Calculated properties

Cs₄CuO₂ (space group C2/m)
functional: r2SCAN+rVV10
principal EFG component Vzz at the Cu site: -11.4 ×10²¹ V/m²
asymmetry parameter of the electric field gradient at Cu: 0.06
Cu quadrupolar coupling constant CQ (absolute value): 60.6 MHz
highest ν_NQR(Cu): 30.3 MHz
principal EFG component Vzz at the O site: 5.66 ×10²¹ V/m²
asymmetry parameter of the electric field gradient at O: 0.09

CaH₄O₂Br₂ (space group C2/m)
functional: DFT-r2SCAN
mean atomic volume: 19.2 A^3/atom

Zn3Ga2Si3N8 (space group Cmm2), neutral Zn-on-Ga antisite (next to 2 N), 32-atom cell
functional: B1WC
remark: doubtful
calculated largest energy gap near the Fermi level: 0.804 eV
net spin magnetic moment per cell: 0.500 Bohr magnetons
largest on-site spin moment: 0.179 Bohr magnetons

Tb₅DyN₆ (space group C2/m)
functional: DFT-r2SCAN
remark: 4f levels left out
E_hull: 1 meV per atom
mass density: 9.68 g/cc

AgCuInGaSe₄ (space group I4̄), +3% biaxial (100) strain at constant perpendicular cell length
functional: r2SCAN0
calculated minimum direct band gap: 1.781 eV

K3Bi3Ti4V2O18 (space group P2)
functional: DFT-r2SCAN
largest local moment: 0.67 Bohr magnetons
saturation magnetisation μ_0M_s: 0.00 T
energy of the lowest non-ferromagnetic order relative to the ferromagnetic state: -4 meV per magnetic atom

BP (110)/Ti interface
functional: r2SCAN with HSE06 band edges
remark: this method failed a lab check: a barrier's change between two contacts on one III–V crystal; this method failed a lab check: a barrier's change between two nitrides or other such compounds on Si or Ge
n-type barrier height: 0.89 eV
p-type barrier height: 1.06 eV

Sc₈AgGa₂ (space group C2/m)
functional: DFT-r2SCAN
elastic tensor component C44: 55.7 GPa
elastic tensor component C55: 15.7 GPa
elastic tensor component C66: 45.5 GPa
elastic tensor component C15: -3.6 GPa
elastic tensor component C25: -3.7 GPa
elastic tensor component C35: 4.5 GPa